Simulation summary

At the r2SCAN+rVV10 level, Ge(111) (Fd$\bar{3}$m) covered by Bi$_{2}$O$_{2}$Te(101) (I4/mmm) shows a W$_{sep}$ of 1.09 J m-2 and a shortest interatomic distance across the interface of 1.82 angstrom.
According to r2SCAN+rVV10, BaMg$_{2}$As$_{2}$(10$\bar{1}$1) (P$\bar{3}$m1) covered by GdAlO$_{3}$(001) (Pnma) has a W$_{sep}$ of 1.02 J m-2, a shortest interatomic distance across the interface of 1.98 angstrom and an interface dipole potential of 0.07 eV.
At the r2SCAN+rVV10 level, InSe(0001) (P6$_{3}$/mmc) covered by MgGeAs$_{2}$(110) (I$\bar{4}$2d) shows a W$_{sep}$ of 0.203 J m-2, a shortest interatomic distance across the interface of 3.40 angstrom and an interface dipole potential of 0.0142 eV.
At the r2SCAN+rVV10 level, InGaN$_{2}$(100) (Pmc2$_{1}$) [wurtzite (11-20)] covered by WB$_{2}$(0001) (P6$_{3}$/mmc) (remark: this method failed a lab check: work of separation) shows a W$_{sep}$ of 3.74 J m-2.
According to r2SCAN+rVV10, TiAl$_{3}$(101) (I4/mmm) covered by Pt$_{2}$Si(101) (I4/mmm) has a W$_{sep}$ of 3.65 J m-2, a shortest interatomic distance across the interface of 2.38 angstrom and a contact potential difference (CPD) of 0.513 eV.
At the r2SCAN+rVV10 level, IrO$_{2}$(110) (P4$_{2}$/mnm) covered by ScAs(100) (Fm$\bar{3}$m) shows a W$_{sep}$ of 2.55 J m-2, a shortest interatomic distance across the interface of 2.00 angstrom and a contact potential difference (CPD) of -1.73 eV.
At the r2SCAN+rVV10 level, AgInTe$_{2}$(110) (I$\bar{4}$2d) covered by TaO$_{2}$(101) (P4$_{2}$/mnm) (remark: this method failed a lab check: work of separation) shows a W$_{sep}$ of 0.860 J m-2.
According to r2SCAN+rVV10, Mo$_{2}$N(001) (I4$_{1}$/amd) covered by IrO$_{2}$(110) (P4$_{2}$/mnm) has a W$_{sep}$ of 3.92 J m-2, a shortest interatomic distance across the interface of 1.91 angstrom and a contact potential difference (CPD) of 2.47 eV.
At the r2SCAN+rVV10 level, the Au(001)/rock salt-structured LiF(001) interface (remark: this method failed a lab check: a work of adhesion's change between two substrates) shows a W$_{sep}$ of 0.41 J m-2, a metal–substrate work of adhesion W$_{a}$ (not exceeding 2σ_metal) of 0.41 J m-2 and a wetting angle of 135 degrees.
At the r2SCAN+rVV10 level, TiO$_{2}$(100) (P4$_{2}$/mnm) covered by BaMg$_{2}$Sb$_{2}$(10$\bar{1}$1) (P$\bar{3}$m1) shows a W$_{sep}$ of 0.744 J m-2, a shortest interatomic distance across the interface of 1.99 angstrom and an interface dipole potential of -1.55 eV.
At the r2SCAN+rVV10 level, Bi$_{2}$OS$_{2}$(001) (P4/nmm) covered by TaSi$_{2}$(10$\bar{1}$0) (P6$_{4}$22) (remark: this method failed a lab check: work of separation) shows a W$_{sep}$ of 1.36 J m-2.
At the r2SCAN+rVV10 level, SrTiO$_{3}$(100) (Pm$\bar{3}$m) covered by TaIr$_{3}$(100) (Pm$\bar{3}$m) (remark: this method failed a lab check: work of separation) shows a W$_{sep}$ of 3.54 J m-2.
At the r2SCAN+rVV10 level, CuRhO$_{2}$(11$\bar{2}$0) (R$\bar{3}$m) covered by BeO(10$\bar{1}$0) (P6$_{3}$mc) shows a W$_{sep}$ of 1.11 J m-2, a shortest interatomic distance across the interface of 1.66 angstrom and an interface dipole potential of -0.353 eV.
At the r2SCAN+rVV10 level, the Pb(111)/Sn-terminated 211 MAX-structured Zr$_{2}$SnC(0001) interface shows a W$_{sep}$ of 1.49 J m-2, a metal–substrate work of adhesion W$_{a}$ (not exceeding 2σ_metal) of 0.93 J m-2 and a wetting angle of 0 degrees.
At the r2SCAN+rVV10 level, YF$_{3}$(010) (Pnma) covered by NaAlF$_{4}$(010) (Cmcm) shows a W$_{sep}$ of 0.396 J m-2, a shortest interatomic distance across the interface of 2.19 angstrom and an interface dipole potential of -0.970 eV.
At the r2SCAN+rVV10 level, the Au(111)/B-type pentoxide-structured Ta$_{2}$O$_{5}$(100) interface (remark: this method failed a lab check: a work of adhesion's change between two substrates) shows a W$_{sep}$ of 0.59 J m-2, a metal–substrate work of adhesion W$_{a}$ (not exceeding 2σ_metal) of 0.59 J m-2 and a wetting angle of 121 degrees.
At the r2SCAN+rVV10 level, PtS$_{2}$(0001) (P$\bar{3}$m1) covered by VIr$_{3}$(111) (Pm$\bar{3}$m) (remark: this method failed a lab check: work of separation) shows a W$_{sep}$ of 1.93 J m-2.
According to r2SCAN+rVV10, Pm-3m Ti3InN(110) on F-43m CdS(110) (remark: this method failed a lab check: work of separation) has a W$_{sep}$ of 2.91 J m-2.
According to r2SCAN+rVV10, CdTe(110) (F$\bar{4}$3m) covered by BaMoO$_{3}$(110) (Pm$\bar{3}$m) (remark: this method failed a lab check: work of separation) has a W$_{sep}$ of 0.62 J m-2.
At the r2SCAN+rVV10 level, LaYO$_{3}$(100) (Pnma) covered by Ti$_{3}$InN(110) (Pm$\bar{3}$m) (remark: this method failed a lab check: work of separation) shows a W$_{sep}$ of 2.32 J m-2.
According to r2SCAN+rVV10, I-42d CdSiAs2(101) on P-3m1 Mg3Nb6O11(01-12) has a W$_{sep}$ of 1.29 J m-2, a shortest interatomic distance across the interface of 2.56 angstrom and an interface dipole potential of 1.78 eV.
At the r2SCAN+rVV10 level, the CuPd(110)/rock salt-structured TaC(001) interface shows a W$_{sep}$ of 2.86 J m-2, a metal–substrate work of adhesion W$_{a}$ (not exceeding 2σ_metal) of 2.86 J m-2, a wetting angle of 62.4 degrees and an interlayer distance at the interface of 2.22 angstrom.
According to r2SCAN+rVV10, Pm-3m NdZn(110) on Pm-3n Mo3Ga(110) has a W$_{sep}$ of 3.61 J m-2, a shortest interatomic distance across the interface of 2.61 angstrom and a contact potential difference (CPD) of -0.975 eV.
At the r2SCAN+rVV10 level, MoO$_{3}$(100) (Pnma) covered by ZnS(110) (F$\bar{4}$3m) shows a W$_{sep}$ of 0.31 J m-2, a shortest interatomic distance across the interface of 2.18 angstrom and an interface dipole potential of -0.16 eV.